YGa2 (0001)/indium arsenide (111)A Schottky contact
functional: r²SCAN+rVV10 with HSE06 band edges
remark: this method failed a lab check: a barrier's change between two metals on one substrate
n-type SBH: -0.48 eV
p-type SBH: 0.77 eV